DFT results

a-InGaZnO4, zinc self-interstitial (Zn_i), averaged over sites, EF − Ev = 0, μ(Zn) = E(hcp Zn) per atom by r²SCAN (remark: the same calculation in HSE06 failed its lab check; a learned potential made the glass; only 1 of 6 sites gave a value) -> formation energy E^f[X^q] at q = 0 0.37 eV